[r2SCAN] Sr3Pt4In2 (C2/m): states at Fermi level with spin-orbit coupling = 0.48 per eV per atom
[r2SCAN] CaAu2 (P6_3/mmc): states at Fermi level with spin-orbit coupling = 0.33 per eV per atom
[r2SCAN] Ca5Pt3 (I4/mcm): states at Fermi level with spin-orbit coupling = 0.29 per eV per atom, cohesive energy with spin-orbit coupling = 4.04 eV/atom
[r2SCAN] Sr2Pt3ZnSn4 (P-4m2): states at Fermi level with spin-orbit coupling = 0.40 per eV per atom
[r2SCAN] GeTa3S6 (P6_3/mcm): states at Fermi level with spin-orbit coupling = 0.25 per eV per atom
[r2SCAN] CaAu2Sb (Fm-3m): states at Fermi level with spin-orbit coupling = 0.51 per eV per atom
[r2SCAN+rVV10] Ta2PtSe4S2 (C2/m): states at Fermi level with spin-orbit coupling = 0.15 per eV per atom
[r2SCAN] Ta4SnC2As (P-6m2): states at Fermi level with spin-orbit coupling = 0.34 per eV per atom
[r2SCAN+rVV10] In2SbTe (P4/mmm): states at Fermi level with spin-orbit coupling = 0.31 per eV per atom
[r2SCAN+rVV10] Ba7Bi3N2 (Cmmm): states at Fermi level with spin-orbit coupling = 0.33 per eV per atom
[r2SCAN] Au3Sn2 (Fdd2): states at Fermi level with spin-orbit coupling = 0.26 per eV per atom
[r2SCAN+rVV10] La6Ir2Se3S (C2/m): states at Fermi level with spin-orbit coupling = 0.51 per eV per atom